The (001) surface of Ni10Ge2BTe3 (space group Amm2) (slab: large) was studied in DFT-r2SCAN, where its E_ads(Cl) from r2SCAN equals -0.96 eV, its OH adsorption energy (r2SCAN) equals -1.07 eV and its r2SCAN adsorption energy of Cl relative to that of OH equals 0.12 eV.